Computed values

Task: estimate the GGA-PBEsol result for CrTiZr$_4$N$_6$ in C2/m, #12.
Answer: unit cell volume 268.5 Å³ and number of atoms in the cell 24